Calculated properties

1. PtSr2O4 (P-62m, No. 189): r2SCAN cell volume 289.2 Å³, number of atoms in the cell 21
2. MgIrZn2 (P4/mmm): LDA+SOC conventional cell volume 55.64 Å³, number of formula units Z 1
3. NiPtFeMn (Pmmm, No. 47): PET-OMat-S (machine-learned potential) unit cell volume (4 atoms) 51.74 Å³, volume per atom 12.94 Å³
4. AlInO3 (R3c): PBE cell volume V (hexagonal axes, Z = 6) 315.9 Å³, volume per atom 10.53 Å³